Simulation summary

When Ag3Ca2Ba3 (Cmcm, #63) is calculated with DFT (r2SCAN), the stiffness matrix element C11 is 29.9 GPa, the stiffness matrix element C12 is 17.3 GPa, the stiffness matrix element C13 is 17.9 GPa, the stiffness matrix element C22 is 31.8 GPa, the stiffness matrix element C23 is 12.2 GPa and the stiffness matrix element C33 is 27.7 GPa.

When NiCo7P4 (Pm, #6) is calculated with DFT (r2SCAN), the stiffness matrix element C44 is 106 GPa, the stiffness matrix element C55 is 90.7 GPa, the stiffness matrix element C66 is 105 GPa, the stiffness matrix element C15 is 6.5 GPa, the stiffness matrix element C25 is -2.6 GPa and the stiffness matrix element C35 is -2.2 GPa.

When Na4Cu(P3O9)2·4H2O (P-1, #2) is calculated with DFT (r2SCAN), the stiffness matrix element C11 is 67.5 GPa, the stiffness matrix element C12 is 19.1 GPa, the stiffness matrix element C13 is 23.6 GPa, the stiffness matrix element C22 is 61.8 GPa, the stiffness matrix element C23 is 22.2 GPa and the stiffness matrix element C33 is 76.4 GPa.

When AlInCa2 (Amm2, #38) is calculated with DFT (r2SCAN), the stiffness matrix element C44 is 16.6 GPa, the stiffness matrix element C55 is 40.0 GPa and the stiffness matrix element C66 is 40.1 GPa.

We ran DFT (r2SCAN) on Cr3PdP4 (Pm) and found that its stiffness matrix element C46 is 7.9 GPa.

When Y3SbO7 (Cmcm, #63) is calculated with DFT (r2SCAN), the stiffness matrix element C44 is 105 GPa, the stiffness matrix element C55 is 102 GPa and the stiffness matrix element C66 is 87.7 GPa.

We ran DFT (r2SCAN) on BiCaSbO6 (P-31c, #163) and found that its stiffness matrix element C11 is 229 GPa, its stiffness matrix element C12 is 112 GPa, its stiffness matrix element C13 is 54.9 GPa, its stiffness matrix element C33 is 101 GPa, its stiffness matrix element C44 is 44.8 GPa and its stiffness matrix element C15 is 8.8 GPa.

We ran r2SCAN+rVV10 on NaSbF4 (sodium tetrafluoroantimonate) (P2_1/c, #14) and found that its stiffness matrix element C44 is 5.1 GPa, its stiffness matrix element C55 is 13.3 GPa, its stiffness matrix element C66 is 10.4 GPa, its stiffness matrix element C15 is -10.2 GPa, its stiffness matrix element C25 is -7.9 GPa and its stiffness matrix element C35 is -5.0 GPa.

We ran DFT (r2SCAN) on RuPtSr2O6 (C2/m, #12) and found that its stiffness matrix element C11 is 171 GPa, its stiffness matrix element C12 is 66.5 GPa, its stiffness matrix element C13 is 72.2 GPa, its stiffness matrix element C22 is 252 GPa, its stiffness matrix element C23 is 136 GPa and its stiffness matrix element C33 is 269 GPa.

When VZnBaF7 (P2_1/c, #14) is calculated with r2SCAN+U, the stiffness matrix element C44 is 30.6 GPa, the stiffness matrix element C55 is 31.7 GPa, the stiffness matrix element C66 is 34.3 GPa, the stiffness matrix element C15 is 8.1 GPa, the stiffness matrix element C25 is -4.6 GPa and the stiffness matrix element C35 is 6.3 GPa.

We ran DFT (r2SCAN) on La6N3SeS2 (C2/m, #12) and found that its stiffness matrix element C11 is 191 GPa, its stiffness matrix element C12 is 58.5 GPa, its stiffness matrix element C13 is 52.6 GPa, its stiffness matrix element C22 is 155 GPa, its stiffness matrix element C23 is 83.2 GPa and its stiffness matrix element C33 is 164 GPa.

When breyite (calcium metasilicate) (P-1, #2) is calculated with DFT (r2SCAN), the stiffness matrix element C44 is 29.8 GPa, the stiffness matrix element C55 is 33.9 GPa, the stiffness matrix element C66 is 52.0 GPa, the stiffness matrix element C14 is -3.5 GPa, the stiffness matrix element C15 is 5.0 GPa and the stiffness matrix element C16 is -13.1 GPa.

When Y3LaO6 (C2, #5) is calculated with DFT (r2SCAN), the stiffness matrix element C46 is -1.0 GPa.

We ran DFT (r2SCAN) on Ni6GeSi (P4/mmm, #123) and found that its stiffness matrix element C11 is 325 GPa, its stiffness matrix element C12 is 178 GPa, its stiffness matrix element C13 is 178 GPa, its stiffness matrix element C33 is 324 GPa, its stiffness matrix element C44 is 133 GPa and its stiffness matrix element C66 is 134 GPa.

When MoGaO3 (C2/c, #15) is calculated with r2SCAN+U, the stiffness matrix element C11 is 231 GPa, the stiffness matrix element C12 is 179 GPa, the stiffness matrix element C13 is 101 GPa, the stiffness matrix element C22 is 219 GPa, the stiffness matrix element C23 is 93.6 GPa and the stiffness matrix element C33 is 196 GPa.

When CuNi2Zr2 (Immm, #71) is calculated with DFT (r2SCAN), the stiffness matrix element C11 is 215 GPa, the stiffness matrix element C12 is 133 GPa, the stiffness matrix element C13 is 124 GPa, the stiffness matrix element C22 is 227 GPa, the stiffness matrix element C23 is 102 GPa and the stiffness matrix element C33 is 228 GPa.